Calculated properties

tetragonal BaNb4O6(001) covered by rhombohedral B13C2(01-15) was studied in r2SCAN+rVV10, where its work of separation equals 1.90 J/m², its shortest distance across equals 1.48 Å and its contact potential equals 1.65 eV. fcc Cu(100) covered by hexagonal NiAs(10-10), lattice match 3 was studied in r2SCAN+rVV10, where its work of separation equals 2.28 J/m², its shortest distance across equals 2.21 Å and its contact potential equals 0.447 eV. Na(110)/LaAlO3(10−14) was studied in r2SCAN+rVV10 (remark: this method failed a lab check: a work of adhesion's change between two substrates), where its work of separation equals 0.58 J/m², its work of adhesion (at most twice the metal's surface energy) equals 0.53 J/m² and its contact angle equals 0 degrees. cubic Ca3BiN(100) covered by rock-salt MgO(100) was studied in r2SCAN+rVV10, where its work of separation equals 0.754 J/m², its shortest distance across equals 2.10 Å and its interface dipole equals -0.278 eV. Within r2SCAN+rVV10, P4/nmm SnO(001) on Pnma SrSnO3(010) is found to have a work of separation of 0.85 J/m², a shortest distance across of 2.08 Å and an interface dipole of 0.34 eV. Within r2SCAN+rVV10, cubic AlSb(110) covered by B2 TiTc(110) (remark: this method failed a lab check: work of separation) is found to have a work of separation of 2.66 J/m². pyrite-type RuTe2(110) covered by tetragonal MgF2(110) was studied in r2SCAN+rVV10, where its work of separation equals 0.38 J/m², its shortest distance across equals 2.59 Å and its interface dipole equals -0.03 eV. Within r2SCAN+rVV10, perovskite GdGaO3(110) covered by orthorhombic W2C(010) (remark: this method failed a lab check: work of separation) is found to have a work of separation of 2.81 J/m². orthorhombic Cu3Sn(021) covered by cubic TiW(100) [bcc (100)] was studied in r2SCAN+rVV10, where its work of separation equals 3.26 J/m², its shortest distance across equals 2.51 Å and its contact potential equals -0.44 eV. Within r2SCAN+rVV10, triclinic In4Sn3O12(001) covered by fcc Pd(111) (remark: this method failed a lab check: work of separation) is found to have a work of separation of 1.56 J/m². Within r2SCAN+rVV10, tetragonal InGaAs2(001) [zincblende (100)] covered by cubic AgBr(100) is found to have a work of separation of 0.94 J/m², a shortest distance across of 2.65 Å and an interface dipole of 0.07 eV. cubic BeSe(110) covered by cubic HfO2(110) was studied in r2SCAN+rVV10, where its work of separation equals 1.82 J/m², its shortest distance across equals 1.59 Å and its interface dipole equals -2.21 eV. Within r2SCAN+rVV10, L12 CuAu3(111) covered by orthorhombic Pd2B(101) is found to have a work of separation of 2.62 J/m², a shortest distance across of 2.21 Å and a contact potential of 0.0261 eV. Within r2SCAN+rVV10, cubic CaF2(110) covered by cubic antiperovskite K3AuO(110) is found to have a work of separation of 0.599 J/m², a shortest distance across of 2.28 Å and an interface dipole of -2.07 eV. Within r2SCAN+rVV10, Cmcm ZrGe2(010) on Cmcm HfGe2(010), fit 2 is found to have a work of separation of 3.64 J/m², a shortest distance across of 2.86 Å and a contact potential of 1.46 eV. cubic ScF3(100) covered by NaCl-type HoAs(100) was studied in r2SCAN+rVV10 (remark: this method failed a lab check: work of separation), where its work of separation equals 0.55 J/m². Pm-3m NiAl(110) on Pm-3m NbO(100) was studied in r2SCAN+rVV10, where its work of separation equals 3.36 J/m², its shortest distance across equals 2.44 Å and its contact potential equals 1.49 eV. Within r2SCAN+rVV10, rhombohedral Fe2O3(0001) covered by orthorhombic Cu3Ge(001) (remark: this method failed a lab check: work of separation) is found to have a work of separation of 1.58 J/m². Within r2SCAN+rVV10, fcc Cu(100) covered by B2 YAg(100), lattice match 3 is found to have a work of separation of 2.98 J/m², a shortest distance across of 2.91 Å and a contact potential of -1.13 eV. rhombohedral AlF3(10-14) covered by orthorhombic Sc2Te3(001) was studied in r2SCAN+rVV10, where its work of separation equals 0.83 J/m², its shortest distance across equals 2.14 Å and its interface dipole equals -1.47 eV. cubic Si(110) covered by cubic AgSbF6(110) was studied in r2SCAN+rVV10, where its work of separation equals 1.77 J/m², its shortest distance across equals 1.62 Å and its interface dipole equals 2.26 eV. Within r2SCAN+rVV10, cubic BaSnO3(100) covered by cubic ScF3(100) is found to have a work of separation of 0.39 J/m², a shortest distance across of 2.15 Å and an interface dipole of -1.01 eV. tetragonal SnO2(110) covered by cubic GaN(110) was studied in r2SCAN+rVV10, where its work of separation equals 1.09 J/m², its shortest distance across equals 1.92 Å and its interface dipole equals -0.261 eV. Mo(110) on ZrO2(111) (baddeleyite structure) was studied in r2SCAN+rVV10 (remark: this method failed a lab check: a work of adhesion's change between two substrates), where its work of separation equals 1.85 J/m², its work of adhesion (at most twice the metal's surface energy) equals 1.85 J/m² and its contact angle equals 117 degrees. cubic LiCl(100) covered by cubic Ta3Al2C(100) was studied in r2SCAN+rVV10 (remark: this method failed a lab check: work of separation), where its work of separation equals 0.714 J/m². Within r2SCAN+rVV10, tetragonal Cu2CdGeSe4(001) covered by tetragonal Ga2AsP(100) [zincblende (110)] is found to have a work of separation of 0.52 J/m², a shortest distance across of 2.22 Å and an interface dipole of -0.33 eV. Within r2SCAN+rVV10, cubic CaS(100) covered by tetragonal Rb2HgO2(001), lattice match 2 is found to have a work of separation of 0.274 J/m², a shortest distance across of 2.25 Å and an interface dipole of -1.54 eV. hexagonal MoSe2(0001) covered by cubic CdS(110) was studied in r2SCAN+rVV10, where its work of separation equals 0.269 J/m², its shortest distance across equals 3.37 Å and its interface dipole equals 0.219 eV. Ag(001)/MoB2(01−12) was studied in r2SCAN+rVV10, where its work of separation equals 2.43 J/m², its work of adhesion (at most twice the metal's surface energy) equals 2.43 J/m², its contact angle equals 29 degrees and its spacing equals 1.91 Å. Fm-3m Ag(100) on C2/c V2Se9(110) was studied in r2SCAN+rVV10 (remark: this method failed a lab check: work of separation), where its work of separation equals 1.05 J/m². ferroelectric orthorhombic HfO2(210) covered by monoclinic Ta2O5(100) was studied in r2SCAN+rVV10, where its work of separation equals 2.05 J/m², its shortest distance across equals 2.01 Å and its interface dipole equals 0.64 eV. P-6m2 GaSe(0001) on P4mm PbTiO3(100) was studied in r2SCAN+rVV10, where its work of separation equals 0.344 J/m², its shortest distance across equals 3.11 Å and its interface dipole equals -0.238 eV.